Computed values

crystal; space group; theory; result
Sc₁₂Co₆Si; Im-3; r2SCAN + spin-orbit coupling; "Sc orbital moment for magnetization along the a axis -0.002 μ_B; Co orbital moment for magnetization along the a axis 0.028 μ_B"
Fe₃NiP₂; Pmc2₁; r2SCAN + spin-orbit coupling; "orbital moment of Ni for c-axis magnetisation 0.012 μ_B; Ni orbital moment for magnetization along the b axis 0.013 μ_B"